Computed values

formula  space group  functional  specific heat at constant volume at 298 K [J/(g K)]
PdAg2F5  #15  r²SCAN  0.427
LiBF4  P3121  r²SCAN  1.08